DFT results

CaFeO2 [P-421m]
functional: r²SCAN
average spin moment ms per Fe site including the moments it induces: 3.84 Bohr magnetons

C10H14CoN8O2 [P-1]
functional: r2SCAN+rVV10
average spin moment ms per Co site including the moments it induces: 3 Bohr magnetons

Li2FePd3O8 [R-3m]
functional: r²SCAN
average spin moment ms per Fe site including the moments it induces: 3.99 Bohr magnetons

MnGe2 [C2/m]
functional: r²SCAN
average spin moment ms per Mn site including the moments it induces: 2.6 Bohr magnetons

MnRhVO6 [P-31c]
functional: r2SCAN+U
average spin moment ms per Mn site including the moments it induces: 3 Bohr magnetons

CrGeON [Pmc21]
functional: r²SCAN
average spin moment ms per Cr site including the moments it induces: 4.5 Bohr magnetons

Ac2ZnCoO6 [Fm-3m]
functional: r2SCAN+U
average spin moment ms per Co site including the moments it induces: 1 Bohr magnetons

RbRu2O8 [R-3m]
functional: r²SCAN
average spin moment ms per Ru site including the moments it induces: 0.50 Bohr magnetons

LiCrF4 [P21/c]
functional: r2SCAN+U
average spin moment ms per Cr site including the moments it induces: 3 Bohr magnetons

WCrIr6 [P-6m2]
functional: r²SCAN
average spin moment ms per Cr site including the moments it induces: 1.4 Bohr magnetons

Ba3Ir2O7 [I4/mmm]
functional: r²SCAN
average spin moment ms per Ir site including the moments it induces: 0.73 Bohr magnetons

MnAlO3 [P-1]
functional: r²SCAN
average spin moment ms per Mn site including the moments it induces: 3.94 Bohr magnetons

Cd2PaVO6 [R3]
functional: r²SCAN
average spin moment ms per V site including the moments it induces: 2 Bohr magnetons

NaAgCoBr4 [I-4]
functional: r2SCAN+U+rVV10
average spin moment ms per Co site including the moments it induces: 3 Bohr magnetons

CoPO4 [Pna21]
functional: r2SCAN+U
average spin moment ms per Co site including the moments it induces: 4 Bohr magnetons

CoRhTeO6 [P-31c]
functional: r²SCAN
average spin moment ms per Co site including the moments it induces: 3.99 Bohr magnetons

CaLaFeO4 [I4mm]
functional: r²SCAN
average spin moment ms per Fe site including the moments it induces: 4.69 Bohr magnetons

CsRhF6 [R-3]
functional: r²SCAN
average spin moment ms per Rh site including the moments it induces: 2 Bohr magnetons

K3Cr(PO4)2 [C2/m]
functional: r2SCAN+U
average spin moment ms per Cr site including the moments it induces: 3 Bohr magnetons

KCrUO6 [P21/c]
functional: r2SCAN+U
average spin moment ms per Cr site including the moments it induces: 1 Bohr magnetons

MgVGe [P4/nmm]
functional: r²SCAN
remark: The state that began with all its spins parallel has lost its moments, and lies 51 meV per spin above this order in r2SCAN, which is far less than parallel spins do in the model. So its spins don't follow the model, and none of these values can be relied on
average spin moment ms per V site including the moments it induces: 1.1 Bohr magnetons

Tl3Cr2Cl7 [I4/mmm]
functional: r²SCAN
average spin moment ms per Cr site including the moments it induces: 4 Bohr magnetons

CuC6O6S2F4·6H2O [P-1]
functional: r2SCAN+rVV10
average spin moment ms per Cu site including the moments it induces: 1 Bohr magnetons

NaMoF4 [P21/c]
functional: r2SCAN+U
average spin moment ms per Mo site including the moments it induces: 3 Bohr magnetons

La2ScSi2 [Immm]
functional: r²SCAN
remark: With all its spins parallel, the crystal lies 67 meV per spin above this order in r2SCAN, which is far more than in the model. So its spins don't follow the model, and none of these values can be relied on
average spin moment ms per Sc site including the moments it induces: 1.12 Bohr magnetons

Ba4La2Cu2O9 [P-4n2]
functional: r²SCAN
average spin moment ms per Cu site including the moments it induces: 0.68 Bohr magnetons

Ni2MnCl6 [C2/m]
functional: r2SCAN+U+rVV10
average spin moment ms per Ni site including the moments it induces: 2 Bohr magnetons
average spin moment ms per Mn site including the moments it induces: 5 Bohr magnetons

FePO4 [Cmcm]
functional: r2SCAN+U
average spin moment ms per Fe site including the moments it induces: 5 Bohr magnetons

FeGeSbO6 [P42nm]
functional: r2SCAN+U
average spin moment ms per Fe site including the moments it induces: 5 Bohr magnetons

KOsCl2F6 [Pmmn]
functional: r2SCAN+rVV10
average spin moment ms per Os site including the moments it induces: 3 Bohr magnetons

hexagonal CsNiF3
functional: r2SCAN+U
average spin moment ms per Ni site including the moments it induces: 2 Bohr magnetons

MoCr3N [Pm-3m]
functional: r²SCAN
average spin moment ms per Cr site including the moments it induces: 1.1 Bohr magnetons